At the r2SCAN+rVV10 level, tetragonal Ti<sub>5</sub>Te<sub>4</sub>(110) on top of fcc Ni(100) shows a work of separation (WoS) of 2.31 J/m^2, a shortest distance across the interface of 2.23 Å and an interfacial contact potential of -1.22 eV. At the r2SCAN+U level, trigonal NaLiUCl<sub>6</sub> [P-31c] shows a calculated E<sub>gap</sub> of 1.90 eV. According to r2SCAN+rVV10, monoclinic LiTl<sub>2</sub>LaCl<sub>6</sub> [P2<sub>1</sub>/c] has a V<sub>zz</sub>(La) of -0.96 ×10²¹ V/m², an electric field gradient asymmetry η at the lanthanum nucleus of 0.36, a magnitude of the La quadrupole coupling constant of 4.78 MHz and a highest NQR transition frequency for La of 1.01 MHz. According to r²SCAN, tetragonal Ti<sub>8</sub>Co<sub>2</sub>PdSb<sub>4</sub> [I-42m] has a number of electrons in occupied 5s states per Sb atom of 1.6, an occupied Sb 5s band center relative to the Fermi level of -10.30 eV, a number of electrons in occupied 5p states per Sb atom of 3.8 and an occupied Sb 5p band center relative to the Fermi level of -3.64 eV. According to r2SCAN+rVV10 and r2SCAN, tetragonal Ca<sub>4</sub>Bi<sub>2</sub>Te [I-42d] has a C11 of 82.3 GPa, a C12 of 19.3 GPa, a C13 of 18.8 GPa, a C33 of 76.8 GPa, a C44 of 20.0 GPa and a C66 of 22.4 GPa. According to r²SCAN, tetragonal Y<sub>2</sub>Pt<sub>4</sub>GaSn<sub>3</sub> [P-4m2] has a calculated E<sub>gap</sub> of 0.00 eV. According to r2SCAN+SOC, trigonal In<sub>2</sub>GaSb<sub>3</sub> [P3m1] has a formation energy of -0.22 eV/atom. According to r2SCAN+rVV10, Na4CdP2 [R-3m] (remark: without LO-TO splitting) has a top zone-centre optical mode of 354 1/cm.